Calculated properties

BaFeSi4O10 (P21212), (001) surface, ending in Ba over 2 O, from the bulk band edges / r2SCAN+U / conduction band minimum below the vacuum level: -0.19 eV
Cd<sub>4</sub>OS<sub>3</sub> (Pmn2<sub>1</sub>, #31), F<sub>O</sub> defect / r2SCAN with HSE06 band edges / (0/+) thermodynamic transition level above the valence band edge: 1.75 eV / (0/+) thermodynamic transition level below the conduction band edge: 0.02 eV
BaCa2Al (P4mm) / r2SCAN / ρλ along the worst axis: 39.8 ×10⁻¹⁶ Ω m² / transport spin polarization P<sub>t</sub>: -10 %
AgCuCo<sub>2</sub>W<sub>2</sub>Ti<sub>2</sub> (Pm, #6), 1 + 1 superlattice / PBEsol / E<sub>form</sub>: 0.09 eV per atom
Y4CN (C2/m), start: r²SCAN / G0W0 from r2SCAN / hot-electron lifetime at 2 eV (G0W0): 2.4 fs / single-shot GW inelastic MFP of excited electrons at 2 eV: 1.1 nm / G0W0 hole lifetime at 2 eV: 4.4 fs / hole IMFP at 2 eV (G0W0): 0.7 nm / single-shot GW inelastic MFP of excited electrons at 5 eV: 0.4 nm
chalcopyrite Ga<sub>0.5</sub>Al<sub>0.5</sub>As (I-42d, #122), Vac<sub>Al</sub> defect, in the growth that favours it most / r2SCAN with HSE06 band edges (remark: further charges may be stable) / formation energy with the Fermi level at midgap: 2.35 eV
CuAgCa<sub>2</sub>F<sub>8</sub> (P-1, #2) / r2SCAN / phonon free energy at 50 K: 47 meV per atom / phonon free energy at 100 K: 44 meV per atom / phonon free energy at 200 K: 32 meV per atom / phonon free energy at 298 K: 10 meV per atom / phonon free energy at 600 K: -98 meV per atom / phonon free energy at 1000 K: -298 meV per atom
Zn<sub>2</sub>HgMgSe<sub>4</sub> (I-42m, #121), Zn<sub>Hg</sub> defect, in the growth that favours it most / r2SCAN+rVV10 with HSE06 band edges / formation energy with the Fermi level at midgap: -0.03 eV
Fe4Co (I4/m) / r2SCAN / hyperbolic window width: 0.00 eV / avg. Im ε<sub>inter</sub> for λ from 800 to 2500 nm: 22
Cu<sub>2</sub>MgSiSSe<sub>3</sub> (P1, #1), P1 order with 67% unlike pairs / r2SCAN / calculated energy band gap: 1.52 eV
Ga<sub>2</sub>NiFe<sub>4</sub> (R-3m, #166), +1.5% biaxial strain in the (0001) plane, other dimensions held / MS-B86bl / DOS within ~0.2 eV of E<sub>F</sub>: 0.528 states/eV per atom / degree of spin polarisation around E<sub>F</sub>: -7.96 % / largest single-site spin moment (m<sub>max</sub>): 2.407 μB
TiV2O6 (C2/m) / r2SCAN+U / magnetic moment: 0.00 μB per atom